Computed values

barium gallate (BaGa2O4) [P6322]; r²SCAN; mean atomic volume 16 Å³ per atom